Calculated properties

DFT (r2SCAN) gives amorphous SiO2/largely crystalline HfO2 with a layer of Mo-Ti oxide containing 75% Mo and 25% Ti (remark: a learned potential made the glass) a thickness gain of 4.051 Å. DFT (r2SCAN) gives SiO2(amorphous)/HfO2(largely crystalline) with a layer of PoO_x containing 10.9×10¹⁴ cations/cm² (remark: a learned potential made the glass; this method failed its lab check) a thickness gain of 4.678 Å and a formation energy E_f per cation (crystalline oxide reference) of 0.000 eV.